First-principles data

PbSnTe2 [R3m], electrons by r2SCAN with spin–orbit coupling (remark: The undoped crystal's own electrons and holes change the coefficient by 10 μV/K or more up to 10¹⁹ per cm³ at 300 K, up to 10²⁰ at 600 K and up to 10²⁰ at 900 K, and the second set's often at heavier doping and lower temperature too. Those values hang on the gap, and on giving electrons and holes the same relaxation time. r2SCAN usually makes a gap too narrow. HSE06 gives these bands a gap of 0.16 eV) -> thermopower S with 1e+18 carriers/cm³ at 600 K -43 μV/K, thermopower S with 1e+19 carriers/cm³ at 600 K -80 μV/K, thermopower S with 1e+20 carriers/cm³ at 600 K -160 μV/K, thermopower S with 1e+21 carriers/cm³ at 600 K -58 μV/K
Ag2HgGeTe2Se2 [No. 5], mobile holes (h⁺) by HSE06 with spin–orbit coupling -> thermopower S with 1e+18 carriers/cm³ at 600 K 483 μV/K, thermopower S with 1e+19 carriers/cm³ at 600 K 351 μV/K, thermopower S with 1e+20 carriers/cm³ at 600 K 190 μV/K, thermopower S with 1e+21 carriers/cm³ at 600 K 93 μV/K
SrCu2GeS4 [P3221], holes by r2SCAN with spin–orbit coupling -> thermopower S with 1e+18 carriers/cm³ at 600 K 621 μV/K, thermopower S with 1e+19 carriers/cm³ at 600 K 424 μV/K, thermopower S with 1e+20 carriers/cm³ at 600 K 234 μV/K, thermopower S with 1e+21 carriers/cm³ at 600 K 95 μV/K
HgGa4As4Se [No. 160], mobile electrons by r2SCAN with spin–orbit coupling (remark: The undoped crystal's own electrons and holes change the coefficient by 10 μV/K or more up to 10¹⁸ per cm³ at 900 K, and the second set's often at heavier doping and lower temperature too. Those values hang on the gap, and on giving electrons and holes the same relaxation time. r2SCAN usually makes a gap too narrow. HSE06 gives these bands a gap of 0.90 eV) -> thermopower S with 1e+18 carriers/cm³ at 600 K -207 μV/K, thermopower S with 1e+19 carriers/cm³ at 600 K -79 μV/K
Rb2TeSe4 [No. 12], mobile electrons by r2SCAN with spin–orbit coupling (remark: The undoped crystal's own electrons and holes change the coefficient by 10 μV/K or more up to 10¹⁸ per cm³ at 900 K, and the second set's often at heavier doping and lower temperature too. Those values hang on the gap, and on giving electrons and holes the same relaxation time. r2SCAN usually makes a gap too narrow. HSE06 gives these bands a gap of 1.62 eV) -> thermopower S with 1e+18 carriers/cm³ at 600 K -633 μV/K, thermopower S with 1e+19 carriers/cm³ at 600 K -436 μV/K, thermopower S with 1e+20 carriers/cm³ at 600 K -244 μV/K, thermopower S with 1e+21 carriers/cm³ at 600 K -99 μV/K
Zn4B6O12Se [I-43m], holes by r2SCAN with spin–orbit coupling -> thermopower S with 1e+18 carriers/cm³ at 600 K 835 μV/K, thermopower S with 1e+19 carriers/cm³ at 600 K 636 μV/K, thermopower S with 1e+20 carriers/cm³ at 600 K 438 μV/K, thermopower S with 1e+21 carriers/cm³ at 600 K 244 μV/K
Mg(HSeO3)2 [P21/c], electrons by r2SCAN with spin–orbit coupling -> thermopower S with 1e+18 carriers/cm³ at 600 K -681 μV/K, thermopower S with 1e+19 carriers/cm³ at 600 K -483 μV/K, thermopower S with 1e+20 carriers/cm³ at 600 K -289 μV/K, thermopower S with 1e+21 carriers/cm³ at 600 K -121 μV/K
SrAl2Se4 [Cccm], holes by HSE06 with spin–orbit coupling -> thermopower S with 1e+18 carriers/cm³ at 600 K 693 μV/K, thermopower S with 1e+19 carriers/cm³ at 600 K 494 μV/K, thermopower S with 1e+20 carriers/cm³ at 600 K 298 μV/K, thermopower S with 1e+21 carriers/cm³ at 600 K 113 μV/K
Cu2HgSnTeS3 [No. 8], mobile electrons by HSE06 with spin–orbit coupling -> thermopower S with 1e+18 carriers/cm³ at 600 K -302 μV/K, thermopower S with 1e+19 carriers/cm³ at 600 K -138 μV/K, thermopower S with 1e+20 carriers/cm³ at 600 K -75 μV/K
Sr3In2O6 [No. 139], mobile holes (h⁺) by HSE06 with spin–orbit coupling -> thermopower S with 1e+18 carriers/cm³ at 600 K 631 μV/K, thermopower S with 1e+19 carriers/cm³ at 600 K 433 μV/K, thermopower S with 1e+20 carriers/cm³ at 600 K 238 μV/K, thermopower S with 1e+21 carriers/cm³ at 600 K 71 μV/K
CaLaAl3O7 [P21], electrons by HSE06 with spin–orbit coupling -> thermopower S with 1e+18 carriers/cm³ at 600 K -497 μV/K, thermopower S with 1e+19 carriers/cm³ at 600 K -301 μV/K, thermopower S with 1e+20 carriers/cm³ at 600 K -124 μV/K
CaCu2O4 [No. 53], mobile electrons by HSE06 with spin–orbit coupling -> thermopower S with 1e+18 carriers/cm³ at 600 K -780 μV/K, thermopower S with 1e+19 carriers/cm³ at 600 K -581 μV/K, thermopower S with 1e+20 carriers/cm³ at 600 K -384 μV/K, thermopower S with 1e+21 carriers/cm³ at 600 K -190 μV/K
Hg2GeSe4 [No. 82], mobile holes (h⁺) by HSE06 with spin–orbit coupling -> thermopower S with 1e+18 carriers/cm³ at 600 K 601 μV/K, thermopower S with 1e+19 carriers/cm³ at 600 K 406 μV/K, thermopower S with 1e+20 carriers/cm³ at 600 K 228 μV/K, thermopower S with 1e+21 carriers/cm³ at 600 K 107 μV/K
SrTiTeO6 [No. 149], mobile electrons by r2SCAN with spin–orbit coupling -> thermopower S with 1e+18 carriers/cm³ at 600 K -609 μV/K, thermopower S with 1e+19 carriers/cm³ at 600 K -412 μV/K, thermopower S with 1e+20 carriers/cm³ at 600 K -223 μV/K, thermopower S with 1e+21 carriers/cm³ at 600 K -73 μV/K
CsPb(CO3)F [P-6m2], holes by HSE06 with spin–orbit coupling -> thermopower S with 1e+18 carriers/cm³ at 600 K 625 μV/K, thermopower S with 1e+19 carriers/cm³ at 600 K 428 μV/K, thermopower S with 1e+20 carriers/cm³ at 600 K 236 μV/K, thermopower S with 1e+21 carriers/cm³ at 600 K 78 μV/K
W3MoTe2Se6 [No. 187], mobile holes (h⁺) by HSE06 with spin–orbit coupling -> thermopower S with 1e+18 carriers/cm³ at 600 K 624 μV/K, thermopower S with 1e+19 carriers/cm³ at 600 K 426 μV/K, thermopower S with 1e+20 carriers/cm³ at 600 K 229 μV/K, thermopower S with 1e+21 carriers/cm³ at 600 K 63 μV/K